First-principles data

Calculations on Ba2BiFeO5 (space group Cmc21) with DFT-r2SCAN yield an average spin moment per Fe atom including induced moments of 4.83 μ_B.
With DFT-r2SCAN, we obtain for Ir<sub>2</sub>TaV (space group P4/mmm) an average spin moment per V atom including induced moments of 1.61 μ_B.
Calculations on Br<sub>12</sub>Cd<sub>5</sub>Mn (space group C2/m) with r2SCAN+U+rVV10 yield an average spin moment per Mn atom including induced moments of 5 μ_B.
Calculations on GdNa<sub>2</sub>O<sub>4</sub>Tl (space group Fmmm) with DFT-r2SCAN yield an average spin moment per Gd atom including induced moments of 7 μ_B.
With r2SCAN+U, we obtain for H<sub>2</sub>KO<sub>6</sub>P<sub>2</sub>V (space group Cmc2<sub>1</sub>) an average spin moment per V atom including induced moments of 2 μ_B.
Calculations on EuO<sub>4</sub>PRb (space group Pnma) with r2SCAN+U yield an average spin moment per Eu atom including induced moments of 6.99 μ_B.
Calculations on Cu<sub>3</sub>Fe<sub>4</sub>O<sub>12</sub>Zn (space group Im-3) with DFT-r2SCAN yield an average spin moment per Fe atom including induced moments of 4.27 μ_B.
With r2SCAN+U, we obtain for MgO<sub>4</sub>ScV (space group C2/m) an average spin moment per V atom including induced moments of 2 μ_B.
With r2SCAN+U, we obtain for CrF<sub>5</sub>Mg (space group P2<sub>1</sub>/c) an average spin moment per Cr atom including induced moments of 3 μ_B.
With r2SCAN+U, we obtain for Li4FeIrO6 (space group C2) (remark: Some of its fitted couplings may be false, so none of these values can be relied on) an average spin moment per Fe atom including induced moments of 5 μ_B and an average spin moment per Ir atom including induced moments of 2 μ_B.
Calculations on Br<sub>3</sub>FrV (space group P6<sub>3</sub>/mmc) with r2SCAN+U+rVV10 yield an average spin moment per V atom including induced moments of 3 μ_B.
With r2SCAN+U, we obtain for O<sub>6</sub>P<sub>2</sub>V (space group C2/c) an average spin moment per V atom including induced moments of 3 μ_B.
With r2SCAN+rVV10, we obtain for CsCrP2Se4S3 (space group C2) an average spin moment per Cr atom including induced moments of 3 μ_B.
Calculations on Ba2CoO4 (space group Cmcm) with r2SCAN+U yield an average spin moment per Co atom including induced moments of 5 μ_B.
With DFT-r2SCAN, we obtain for MoNb<sub>3</sub>O<sub>12</sub>Sr<sub>4</sub> (space group Im-3m) an average spin moment per Mo atom including induced moments of 1 μ_B.
Calculations on CrO<sub>6</sub>SeSr (space group C2) with DFT-r2SCAN yield an average spin moment per Cr atom including induced moments of 2 μ_B.
Calculations on rhombohedral LaNiO<sub>3</sub> with DFT-r2SCAN yield an average spin moment per Ni atom including induced moments of 1 μ_B.
With DFT-r2SCAN, we obtain for V3Mn2Rh (space group P4/mmm) an average spin moment per Mn atom including induced moments of 2.75 μ_B.
Calculations on CaFe2Si2B (space group P4/mmm) with DFT-r2SCAN yield an average spin moment per Fe atom including induced moments of 1.64 μ_B.
Calculations on Sc3CoNa3O8 (space group #166) with r2SCAN+U yield an average spin moment per Co atom including induced moments of 1 μ_B.
With DFT-r2SCAN, we obtain for MnSbTe (space group P2<sub>1</sub>/c) an average spin moment per Mn atom including induced moments of 3.99 μ_B.
Calculations on O<sub>4</sub>VW (space group P-1) with r2SCAN+U yield an average spin moment per V atom including induced moments of 2 μ_B and an average spin moment per W atom including induced moments of 1 μ_B.
Calculations on EuInRh (space group Pnma) with r2SCAN+U yield an average spin moment per Eu atom including induced moments of 7.12 μ_B.